According to DFT-r2SCAN, TaNbSi [Fmmm] has an E_above_hull of 30 meV per atom, a cohesive energy (E_coh) of 6.97 eV/atom, a density of states at the Fermi level of 0.52 per eV per atom, a band value of the electronic specific heat coefficient of 3.66 mJ/(mol K²), a theoretical density of 10.35 g cm⁻³ and a ΔHf (incl. SOC) of -0.628 eV/atom.